| Crystal | Space group | Method | net magnetic moment μ [μB/atom] |
|---|---|---|---|
| ordered GeSe$_{0.25}$S$_{0.75}$ | P$\bar{1}$ | r2SCAN+rVV10 | 0.00 |